First-principles data

According to DFT-PBEsol, ZnGeN2 (I-42d) has a volume of the conventional unit cell (16 atoms) of 180.6 Å³ and a volume per atom of 11.29 Å³. According to r2SCAN+rVV10+SOC, SnZnS2 (P-6m2) has a volume of the conventional unit cell (Z = 2) of 219.3 Å³ and a volume per atom of 27.41 Å³. At the r2SCAN+SOC level, K2HfF4Br2 (C2/m) shows a volume of the conventional unit cell (18 atoms) of 481.0 Å³. At the PET-OMat (a learned potential that was trained on PBE), at its own relaxed structure and not DFT's level, Ni2B (I4/mcm) shows a volume of the conventional unit cell of 104.9 Å³ and a number of formula units Z of 4. At the PET-OMat-S (machine-learned potential) level, SrAuBiSe3 (P21/m) shows a volume of the conventional unit cell of 326.0 Å³ and a number of atoms in the cell of 12. According to r2SCAN+D3(BJ), NaSbS3 (Cmc21) (remark: doubtful: it relaxed to a cell whose proportions differ from the given one's by over 8%) has a volume of the conventional unit cell (20 atoms) of 474.7 Å³ and a volume per atom of 23.73 Å³. At the MACE-MPA-0+D3(BJ) (machine-learned potential) level, MgAl2O4 spinel (Fd-3m) shows a volume of the conventional unit cell of 532.2 Å³ and a number of atoms in the cell of 56. According to PBE+D3(BJ), Ba3Sn2 (P43212) has a volume of the conventional unit cell (Z = 4) of 796.3 Å³.